Li₃UO₄ (Pmmm, #47); GGA-PBEsol (remark: another spin order may be lower); total spin moment per formula unit: 1.00 μB
Rb₂MgCrCl₆ (P4/mmm, #123); r2SCAN+U+rVV10 (remark: the magnetic order is undecided); total spin moment per formula unit: 4.0 μB
SrCrSnAs₂ (Pbcm, #57); r²SCAN; total spin moment per formula unit: 0.00 μB
Rb₄Ca₃WO₈ (P6₃/mmc, #194); r2SCAN+rVV10; total spin moment per formula unit: 0.00 μB